Computed values

compound & space group & case & method & phonon frequency below which 50% of the heat is carried [1/cm] & phonon frequency below which 90% of the heat is carried [1/cm] \\
\hline
ZnIn$_{2}$VO$_{6}$ & P1 & temp. 300 K & r2SCAN+U & 52 & 137 \\
Zn4SeS3 & P-43m & at 300 K & DFT-r2SCAN & 45 & 84 \\
Cu$_{2}$BeSnTe$_{4}$ & I$\bar{4}$ & temp. 600 K & r2SCAN+rVV10 & 34 & 72 \\
MnAl$_{2}$AsO$_{8}$ & Cmmm & temp. 600 K & r2SCAN+U & 124 & 331 \\